Calculated properties

ThHfV2O9 (Cmc21) by r²SCAN+U → ΔH_f -3.1 eV atom⁻¹
La8Bi4SbTe3(0001) surface (R-3m), outermost layer a half layer of La, subsurface SbTe3 by r²SCAN+rVV10 → workfunction 2.3 eV
CuAu-I ordered InGaAs2 (P-4m2), Be on Ga's site next to C on As's site, an ordered alloy by hybrid DFT (HSE06) → pairing energy for E_F at the VBM (> 0 is attractive) -0.49 eV, pairing energy for E_F at midgap (> 0 is attractive) -0.49 eV, pairing energy for E_F at the CBM (> 0 is attractive) -0.49 eV, pairing energy for neutral pair from neutral constituents (> 0 is attractive) -0.49 eV
K5Co2O4 (P-1) by DFT (r2SCAN) → energy above the ground-state hull 3 meV/atom, cohesion energy 3.56 eV atom⁻¹, crystal density 2.82 g/cm³